First-principles data

Calculations on In (space group R-3m, no. 166) with PET-OMAD-S (machine-learned potential) (remark: doubtful: it relaxed to a cell whose proportions differ from the given one's by over 8%) yield a unit cell volume (hexagonal axes) of 76.78 Å³ and a number of atoms in the cell of 3.
Calculations on Na3P3O6N3H3·H2O (space group C2, no. 5) with r²SCAN yield a volume of the unit cell (Z = 4) of 886.2 Å³.
With AM05, we obtain for TiPtSi2 (space group Pmmm, no. 47) a cell volume V of 55.26 Å³ and a number of formula units Z of 1.
With MS-PBEl, we obtain for TaNb2W3 (space group Amm2, no. 38) a unit cell volume of 199.4 Å³ and a number of formula units Z of 2.
With r2SCAN+D3(BJ), we obtain for SnPtS3Se (space group Pm, no. 6) a unit-cell volume of 129.9 Å³ and a number of atoms in the cell of 6.
With GGA-PBE, we obtain for Sm2Rh17 (space group R-3m, no. 166) a unit cell volume (hexagonal axes, 57 atoms) of 917.1 Å³.
Calculations on BeZnI4 (space group I222, no. 23) with r2SCAN+D3(BJ) yield a conventional cell volume of 439.1 Å³ and a number of atoms in the cell of 12.
Calculations on Co2RhNi3Mg6 (space group Immm) with HSE06 yield a cell volume V of 328.5 Å³ and a number of formula units Z of 2.
With GGA-PBE, we obtain for Ni6AlSi2 (space group P-62m, no. 189) a unit-cell volume (Z = 1) of 101.5 Å³.
Calculations on CaGd2O4 (space group Pnma, no. 62) with r²SCAN yield a cell volume V of 396.2 Å³, a number of formula units Z of 4 and a volume per atom of 14.15 Å³.
With MACE-MPA-0 (machine-learned potential), we obtain for MgZn3O4 (space group Amm2) a volume of the conventional unit cell of 206.8 Å³, a number of atoms in the cell of 16 and a volume per atom of 12.93 Å³.
Calculations on LaNb2O6Cl (space group Pnma, no. 62) with r²SCAN yield a cell volume V of 602.0 Å³ and a number of formula units Z of 4.